Calculated properties

## HfZrO4 (hafnium zirconate) [No. 7], F_{O}-Ti_{Hf} pair, compositionally ordered alloy
r2SCAN results
E_bind (energy cost of separating the pair) for F_{O}⁺ + Ti_{Hf}⁺ → (F_{O}-Ti_{Hf})²⁺: 0.12 eV
E_bind (energy cost of separating the pair) for F_{O}⁺ + Ti_{Hf}⁰ → (F_{O}-Ti_{Hf})⁺: 0.17 eV
E_bind (energy cost of separating the pair) for F_{O}⁺ + Ti_{Hf}⁻ → (F_{O}-Ti_{Hf})⁰: 0.48 eV
E_bind (energy cost of separating the pair) for F_{O}⁺ + Ti_{Hf}²⁻ → (F_{O}-Ti_{Hf})⁻: 0.73 eV